Formula; Space group; Method; Result
SrPb3F8; I4/mmm; PBE0; "unit cell volume 413.5 Å³; number of formula units Z 2"
HfZrO4; P-4m2; r²SCAN; conventional cell volume (6 atoms) 67.20 Å³
RbPbIrH6; F-43m, #216; LDA; volume of the unit cell (Z = 4) 456.7 Å³
RbTlVO3; P21/m, #11; r2SCAN+U; "unit cell volume 242.4 Å³; number of atoms in the cell 12"
Ba3MnNb2O9; P-3m1, #164; r²SCAN; "conventional cell volume 210.3 Å³; number of formula units Z 1; volume per atom 14.02 Å³"
GeSi3; P-4m2, #115; GGA-PBEsol; "volume of the unit cell 82.43 Å³; number of atoms in the cell 4; volume per atom 20.61 Å³"
La4Zr3O12; R-3, #148; PET-MAD-S 1.6 (machine-learned potential); volume of the conventional unit cell (hexagonal axes, 57 atoms) 782.9 Å³
CdZn3O4; P3m1; GGA-PBE; "conventional cell volume (8 atoms) 107.8 Å³; volume per atom 13.47 Å³"